{"compound": "KSn2(PO4)3", "space_group": "R-3, #148", "method": "r²SCAN", "K/μ": 1.16, "longitudinal sound velocity [km s⁻¹]": 5.77, "speed of sound (transverse waves) [km s⁻¹]": 3.65, "vm [km s⁻¹]": 4.02, "Debye temperature TD [K]": 505, "minimum phonon thermal conductivity [W/m-K]": 1.3}
{"compound": "SrIrPd2Al4", "space_group": "R-3m, #166", "method": "r²SCAN", "maximum ρλ over the transport axes [×10⁻¹⁶ Ω m²]": 27.5}